DFT results

monoclinic Cs4AuHCl2 (space group P2/m, #10), Te_Cl defect (site 1 of 2), sublattice concentration 1/8; HISS; theoretical widest DOS gap near the Fermi level EF: 2.080 eV; theoretical gap between the highest occupied and lowest unoccupied levels: 1.373 eV; cell spin magnetic moment: 1 Bohr magnetons; largest single-site spin moment (m_max): 0.807 Bohr magnetons
In3Ga3AlP7 (space group R3m); HSE06; theoretical widest DOS gap near the Fermi level EF: 1.792 eV; theoretical gap between the highest occupied and lowest unoccupied levels: 1.792 eV